First-principles data

Task: estimate the r2SCAN meta-GGA result for Ti4Ir5Cu (space group P4/mmm) (remark: elastically unstable).
Answer: elastic constant (C11) 177 GPa, elastic constant (C12) 362 GPa, elastic constant (C13) 163 GPa, elastic constant (C33) 431 GPa, elastic constant (C44) 96.1 GPa and elastic constant (C66) 122 GPa